Simulation summary

compound; symmetry; theory; result
Zr2Mo; Fd-3m, no. 227; r2SCAN meta-GGA; "mean Bader basin volume (Zr) 18.2 Å³; mean Bader basin volume (Mo) 25.3 Å³"
I4mm BaSrTi2O6(110) [perovskite (100)] on P-4m2 AlGaAs2(001) [zincblende (100)]; -; r²SCAN+rVV10; shortest distance across 1.87 Å